DFT results

Within SevenNet-0+D3(BJ) (machine-learned potential), tetragonal ordered ZnS0.5Se0.5 (space group P-4m2, no. 115) is found to have a unit cell volume of 84.23 Å³ and a number of atoms in the cell of 4.

Within r2SCAN+rVV10, monoclinic HfTiSbSe6 (space group C2/m, no. 12) is found to have a volume of the unit cell (36 atoms) of 900.4 Å³.

GaZn5 (space group P-6m2) was studied in r2SCAN, where its volume of the conventional unit cell (Z = 1) equals 89.79 Å³.

Within rev-vdW-DF2, monoclinic Sb2Se5 (space group C2/m, no. 12) is found to have a unit cell volume (14 atoms) of 393.5 Å³ and a volume per atom of 28.11 Å³.

Fe2CoNi (space group P3m1) was studied in PBE, where its conventional cell volume equals 45.43 Å³ and its number of formula units Z equals 1.

HfGeO4 (space group I41/a) was studied in PBEsol, where its unit cell volume equals 248.2 Å³, its number of atoms in the cell equals 24 and its volume per atom equals 10.34 Å³.

Within PBEsol, orthorhombic SrMgIn3 (space group F222, no. 22) is found to have a unit cell volume of 544.6 Å³ and a number of formula units Z of 4.

Within PET-OMat-S (machine-learned potential), bcc Fe (space group Im-3m) is found to have a cell volume (2 atoms) of 22.77 Å³.